Calculated properties

crystal & space group & theory & energy above hull [meV/atom] & cohesive energy [eV/atom] & states at Fermi level [per eV per atom] & unenhanced Sommerfeld coefficient [mJ/(mol K²)] & density [g/cm³] \\
\hline
Ag2NiRhO4 & No. 10 & r²SCAN & 0.0 & 4.17 & 0.36 & 6.72 & 7.57 \\